DFT results

- tetragonal Ta2RuPt (space group I4/mmm), (1 0 0) surface, d_slab = 6.1 Å: r²SCAN mean distance to the nearest neighbour 2.739 Å, distance between the film's outermost nuclei 3.963 Å, shortest distance between two atoms 2.719 Å
- cubic Ni4BiSb12 (space group Im-3): r²SCAN nearest neighbours (Ni–Sb) 2.59 Å, nearest neighbours (Bi–Sb) 3.42 Å
- tetragonal HfTa2N (space group P4/nmm), pressure: 4 GPa: r²SCAN (remark: without LO-TO splitting) highest zone-center phonon 569 cm⁻¹
- orthorhombic BaTm2O4 (space group Pnma): r²SCAN elastic constant (C44) 69.1 GPa, elastic constant (C55) 68.9 GPa, elastic constant (C66) 63.5 GPa
- Hf8C5N3 (space group R-3m): HISS density of states within about 0.4 eV of the Fermi level 0.157 states/eV per atom
- cubic HfIn3N4 (space group Pm-3m): LDA density of states within about 0.4 eV of the Fermi level 0.242 states/eV per atom, highest zone-centre vibration of the computed cell 485.8 cm⁻¹, energy of mixing from HfN and InN in the Fm-3m structure 160.3 meV/atom
- tetragonal ZrHfSn (space group P4/nmm): vdW-DF3-opt2 density of states within about 0.2 eV of the Fermi level 0.756 states/eV per atom
- non-crystalline Al0.53Y0.24Hf0.23O1.61: r2SCAN+rVV10 (remark: a learned potential made the glass) electronic dielectric constant 3.47, static dielectric constant 13.3
- hexagonal YRhAl (space group P-62m): r²SCAN unscreened plasma energy of free electrons 3.52 eV, least unscreened plasma energy over polarisations 2.88 eV, lowest plasmon 15.15 eV, sunlight absorbed by an opaque piece 40 %, daylight through a 10 nm film 28 %, width of hyperbolic range 0.00 eV
- triclinic C28H26N4O8 (space group P-1): r2SCAN+rVV10 electron effective mass 14.00 electron masses
- monoclinic U2(C2O4)F6·2H2O (space group C2/c), T = 300 K: r2SCAN+U lattice thermal conductivity 2.3 W/(m K), isotopically pure lattice thermal conductivity 2.3 W/(m K), lattice thermal conductivity in 100 nm grains 1.8 W/(m K), lattice thermal diffusivity 0.93 mm²/s, isochoric heat capacity 2.43 MJ/(m³ K)
- NiMnSe2 (space group P-3m1), at 300 K: r²SCAN frequency below which heat is carried in 100 nm grains (50%) 98 cm-1, frequency below which heat is carried in 100 nm grains (90%) 157 cm-1
- monoclinic NiRhO4 (space group P2/m): r2SCAN+U colour CIELAB (L*) 71, colour CIELAB (a*) 0.00, colour CIELAB (b*) 18, colour CIELAB (C*) 18
- CuMnBr6 (space group C2/m): r2SCAN + SOC spin magnetisation 0.11 T
- tetragonal AgBSe2 (space group I-42d), Be-for-B substitution, under the most favorable growth conditions for the defect: r2SCAN with HSE06 band edges formation energy with Fermi level at valence band top (charge 0) 0.56 eV, formation energy with Fermi level at valence band top (charge -1) 0.62 eV
- KDP-type NH6AsO4: MS2 formation energy -0.89 eV per atom; vs expt.: formation enthalpy -251.47 kcal/mol (298 K)
- tetragonal Sc4CSb2 (space group I4/mmm), Pb-for-Sb substitution, substitution level 1/10: r2SCAN+SOC density of states within about 0.4 eV of the Fermi level 0.708 states/eV per atom
- ZnNiGe2O6 (space group P21/c): r2SCAN+U mean Bader charge (Zn) 1.40 e, mean Bader charge (Ni) 1.39 e, mean Bader charge (Ge) 2.47 e, mean Bader charge (O) -1.29 e
- orthorhombic ScVMoO7 (space group Pnma): r2SCAN+rVV10 formation energy -2.70 eV per atom
- hexagonal ScHf2Zr3 (space group P-62m): r²SCAN (remark: metallic, and in good metals electrons carry most of the heat) bulk over shear modulus 1.79, longitudinal sound speed 4.47 km/s, transverse sound speed 2.53 km/s, mean sound speed 2.81 km/s, Debye temperature 294 K, minimum lattice thermal conductivity 0.65 W/(m K)
- monoclinic C15H10BrNO2 (space group Cc): HSE calculated least direct gap 3.83 eV, calculated band gap with spin-orbit coupling 3.82 eV
- anti-ThCr2Si2-type La2BiO2 (101)/cubic BaO (100): r2SCAN+rVV10 (remark: this method failed a lab check: work of separation) work of separation 0.842 J/m²
- tetragonal ordered Ca3Sn0.5Si0.5O (space group P4/mmm), -2.4% isotropic strain within the (110) plane: SevenNet-l3i5 (machine-learned potential) energy relative to the unstrained cell 9.307 meV/atom, mean in-plane stress, positive in tension -3.006 GPa
- cubic Gd2O3: GGA-PBEsol electronic permittivity 4.53, ionic permittivity 10.9, refractive index 2.13, birefringence 0.000, reflectance below the gap 0.130, electronic polarisability 9.92 Å³ per formula unit; vs expt.: electronic permittivity 4.4 (square of refractive index), refractive index 1.96 (cubic, single crystal, at 589 nm, 298 K)